Q: What does r2SCAN meta-GGA give for K2Na3V5O10 in R-3m?
A: The net spin moment is 0.00 μB per atom.